Compound  Space group  System  Method  Remark  Result
YNi<sub>2</sub>PaO<sub>6</sub> (yttrium nickel protactinium oxide)  P2<sub>1</sub>/c  -  r²SCAN+U  -  electron effective mass along the b axis 8.4 m_0; effective electron mass at 12° to the a* axis 14 m_0; electron mass 12° off the c-axis 23 m_0
La-Pt-Pd compound La<sub>3</sub>Pt<sub>7</sub>Pd<sub>2</sub>  R-3m  -  r2SCAN  -  mean atomic volume 19.3 Å³ per atom
BaIn<sub>2</sub>SnO<sub>6</sub> (barium indium tin oxide)  R-3  cell parameters taken from SrIn<sub>2</sub>SnO<sub>6</sub>  r2SCAN  -  G<sub>VRH</sub> 50.62 GPa; Hill Young's modulus E<sub>H</sub> 134.2 GPa; C11 255.0 GPa; C12 110.2 GPa; C13 76.93 GPa
BaBiAs<sub>2</sub> (barium bismuth arsenide)  C2/m  -  r²SCAN+rVV10  -  plasma frequency ω<sub>p</sub> 1.49 eV; root mean square (RMS) electron velocity on the Fermi surface 4.71 ×10⁵ m/s; resistivity–mean free path product (ρλ) 110 ×10⁻¹⁶ Ω m²; lowest plasma frequency ω<sub>p</sub> 0.83 eV; maximum plasma energy ħω_p 2.07 eV; ρλ product along the best axis 59.7 ×10⁻¹⁶ Ω m²
TlCu2O2  Imma  -  r²SCAN+U  -  O 2p PDOS per atom integrated over occupied states 5.1; occupied O 2p band center relative to the valence band maximum -3.76 eV
C<sub>12</sub>H<sub>16</sub>Cl<sub>2</sub>N<sub>2</sub>O  P-1  -  HSE06  -  computed band gap 3.36 eV
Y<sub>4</sub>GaAsSe<sub>2</sub>  P2/m  -  r2SCAN  -  lightness (L*) 63; CIE 1976 a* coordinate 3; colour coordinate b* 1; C*<sub>ab</sub> 3
HgCd<sub>3</sub>S<sub>4</sub> (mercury cadmium sulfide)  P-43m  point defect S<sub>Cd</sub>  r²SCAN+rVV10 with HSE06 band edges  further charges may be stable  (+/2+) CTL above the VBM 0.19 eV; (+/2+) CTL below the CBM 1.47 eV; (0/+) CTL above the VBM 0.78 eV; donor ionization energy (0/+) 0.88 eV; (2-/0) CTL above the VBM 1.50 eV; (2-/0) CTL below the CBM 0.17 eV
Ge<sub>2</sub>ON<sub>2</sub>  Cc  -  r2SCAN  -  hole eff. mass (b direction) 1.8 m_0; hole effective mass at 15° from the a* axis 1.9 m_0; valence-band hole effective mass at an angle of 15° to c 2.5 m_0
Gd<sub>6</sub>TeO<sub>12</sub>  R-3  -  SevenNet-l3i5 (machine-learned potential)  without LO-TO splitting  highest Γ-point phonon frequency 641 cm-1
Ba2TaSnO6  P4/mmm  -  LAK  -  electronic DOS in a window of about ±0.2 eV centered on the Fermi energy 0.100 states/eV per atom
KRb2Ag3BiSb  R3m, No. 160  -  r2SCAN  -  hole effective mass m<sub>h</sub>* harmonically averaged over directions 0.748 m_0; G<sub>VRH</sub> 7.23 GPa; Hill Young's modulus E<sub>H</sub> 19.21 GPa; C11 31.70 GPa; C12 11.60 GPa
BaHfSi3O9  P-6c2  electrons in the conduction band  HSE06 + SOC  -  maximum S²σ/τ at 300 K 8.0 ×10¹⁰ W/(m K² s); maximum S²σ/τ at 600 K 17 ×10¹⁰ W/(m K² s); maximum S²σ/τ at 900 K 28 ×10¹⁰ W/(m K² s)
Mg<sub>3</sub>PtO<sub>2</sub>(BO<sub>3</sub>)<sub>2</sub>  C2/m  -  r2SCAN  -  C<sub>46</sub> -9.6 GPa
amorphous Ni52W36N12  -  -  r2SCAN  a learned potential made the glass; not converged  absolute Seebeck coefficient at 300 K 1.0 μV/K
La-Pd-Pt-In compound LaPdPtIn  R3m  -  r2SCAN  -  electronic DOS at the Fermi energy 0.52 per eV per atom